[DFT-r2SCAN] Zr3N (zirconium nitride) (No. 162), (2-1-11) facet: WF = 3.69 eV
[DFT-r2SCAN] Mg-Pd compound Mg2Pd3 (No. 12): absorptive part ε_2 of the interband dielectric function averaged from 800 to 2500 nm = 31
[r²SCAN+rVV10] Pd3RhSe8 (palladium rhodium selenide) (No. 166): Rh-site V_zz = 4.13 ×10²¹ V/m², EFG asymmetry parameter η at the Rh site = 0.00
[r²SCAN+U] Ca1 Fe1 O14 P4 V1 (No. 1): P–O nearest-neighbor distance = 1.49 angstrom, Fe–O nearest-neighbor distance = 1.95 angstrom, V–O nearest-neighbor distance = 1.95 angstrom, Ca–O nearest-neighbor distance = 2.33 angstrom
[DFT-r2SCAN] ZnCoPdO4 (zinc cobalt palladium oxide) (No. 74), (101) facet, outermost layer a half-occupied layer of Co, subsurface Zn: surface energy = 1.30 J/m2
[DFT-r2SCAN] Ta-Mn-Ni compound Ta4MnNi (No. 97): Bader volume averaged over Ta sites = 16.5 Å³, Bader volume averaged over Mn sites = 14.1 Å³, Bader volume averaged over Ni sites = 14.8 Å³
[LDA (VWN)] Ba-Pd-Ni-Al compound BaPdNiAl (No. 160): calculated bandgap = 0.00 eV
[DFT-r2SCAN] CeNi9Si2 (cerium nickel silicide) (No. 141): bulk modulus B = 193 GPa
[HISS] Ta2W3Mo2 (C2/m), Ti substituting for Ta, 1 in 8: DOS near E_F (about ±0.4 eV) = 0.456 states/eV per atom
[r²SCAN+U] O5 P1 W1 (No. 19): average W Bader charge = 2.98 e, average P Bader charge = 3.91 e, average O Bader charge = -1.38 e
[r²SCAN+rVV10] Rb2Nd2US6 (C2/m) (remark: 4f levels left out): energy above the convex hull = 26 meV per atom, volumetric mass density = 4.32 g/cm3, total magnetic moment μ_tot excluding 4f electrons = 0.00 μB per formula unit
[DFT-r2SCAN] Ca2MgV2O8·2H2O (P-1): average volume per atom = 10.5 Å^3/atom
[r²SCAN+rVV10] As1 Ca8 I4 P3 (No. 166): energy above the convex hull = 1 meV per atom, crystal binding energy relative to isolated atoms = 3.97 eV/atom, volumetric mass density = 3.50 g/cm3, formation energy with SOC = -1.640 eV/atom
[HSE06+SOC] Sr6ZrO8 (strontium zirconium oxide) (No. 225), holes in the valence band: absolute Seebeck coefficient S(T = 600 K) at doping level N = 1e+18 cm⁻³ = 845 μV/K, absolute Seebeck coefficient S(T = 600 K) at doping level N = 1e+19 cm⁻³ = 647 μV/K, absolute Seebeck coefficient S(T = 600 K) at doping level N = 1e+20 cm⁻³ = 449 μV/K, absolute Seebeck coefficient S(T = 600 K) at doping level N = 1e+21 cm⁻³ = 252 μV/K
[r²SCAN+rVV10 shifted to the HSE06 gap] Br1 I5 Tl6 (No. 12): refractive index n at 37° from [100] (λ = 589 nm) = 2.55, refractive index (589 nm, 17° from c) = 2.56, refractive index along the b axis at 589 nm = 2.57
[DFT-PBEsol] Ba6 Cs1 O18 Ru4 Ti1 (No. 164): E_form = -2.12 eV/atom
[r²SCAN with HSE06 band edges] NaAgZnF4 (Imma), interstitial Zn: N_unpaired (q = +2) = 0.00, N_unpaired (q = +1) = 1, N_unpaired (q = 0) = 0.00
[DFT-r2SCAN] Li1 O9 P3 Zn1 (No. 19): energy above the convex hull = 0.0 meV per atom, crystal binding energy relative to isolated atoms = 5.08 eV/atom, volumetric mass density = 3.34 g/cm3
[PET-OMat-S (machine-learned potential)] Cr-Au-Cu compound Cr2Au3Cu (No. 123) (remark: not the ground state): wavenumber of the lowest-lying optical phonon at the Brillouin zone centre (negative if imaginary) = 64.42 cm⁻¹
[DFT-r2SCAN] Ag-In-Ga compound AgInGa4 (No. 12): CIELAB lightness L* = 93, CIE 1976 a* coordinate = 0.00, colour coordinate b* = 0.00, CIELAB chroma C* = 0.00
[DFT-HSE06] CaTiO3 (R-3c): calculated bandgap = 3.92 eV [experimental value: CaTiO3 (Pnma): band gap = 3.5 eV (powder)]
[DFT-r2SCAN] ScZr2ZnN (scandium zirconium zinc nitride) (No. 123): unscreened plasma frequency = 3.82 eV, root-mean-square Fermi velocity = 4.67 ×10⁵ m/s, ρ·λ = 16.1 ×10⁻¹⁶ Ω m², lowest Drude plasma frequency = 3.80 eV, maximum Drude plasma frequency = 3.84 eV, ρλ product along the best axis = 15.3 ×10⁻¹⁶ Ω m²
[r²SCAN with HSE06 band edges] SrZr4(AsO4)6 (R-3), Sr vacancy: emission bandwidth at room temperature for electron capture by a center of charge -1 = 0.83 eV
[DFT-r2SCAN] Y-Ti-Co compound YTi2Co3 (No. 123): E_form = -0.27 eV/atom
[rVV10] Br2 Cd1 F1 Tl1 (No. 11): Voigt–Reuss–Hill shear modulus = 7.95 GPa, Young's modulus (Voigt–Reuss–Hill average) = 21.11 GPa, Voigt-Reuss-Hill Poisson ratio ν_VRH = 0.328
[r²SCAN+U] Li2MnBr4 (lithium manganese bromide) (No. 65): average spin moment m_s per Mn site including the moments it induces = 5 Bohr magnetons
[DFT-r2SCAN] Hf-Pt-Au-Zn compound Hf3PtAu2Zn3 (No. 189): Hf-site V_zz = -5.32 ×10²¹ V/m², Hf quadrupolar coupling constant C_Q (absolute value) = 433 MHz, highest pure quadrupole resonance frequency of hafnium = 89.7 MHz, Zn-site V_zz = -0.88 ×10²¹ V/m², EFG asymmetry parameter η at the Zn site = 0.15
[DFT-PBEsol] Hf2C (hafnium carbide) (No. 164): average volume per atom = 16.1 Å^3/atom
[r²SCAN+rVV10] Pr4N2Te3 (Pnma), (101) surface, ending in 2 Te over Te, from the bulk band edges (remark: 4f levels left out): surface ionisation energy = 4.32 eV
[DFT-r2SCAN] Mg4RhPdSi2 (magnesium rhodium palladium silicide) (No. 187): resistivity–mean free path product along the worst axis = 494 ×10⁻¹⁶ Ω m²
[DFT-r2SCAN] MnTi5N6 (manganese titanium nitride) (No. 12): largest local spin moment inside an integration sphere = 3.74 Bohr magnetons
[r²SCAN shifted to the HSE06 gap] RbK2HgF6 (rubidium potassium mercury fluoride) (No. 14): calculated energy difference ΔE (absorption onset minus band gap) = 0.01 eV, threshold energy for direct absorption of 10 per micrometer = 3.87 eV, α_direct at λ = 589 nm = 0.00 per μm, theoretical maximum power conversion efficiency of a 0.5 μm thick solar cell from direct absorption = 12.6 %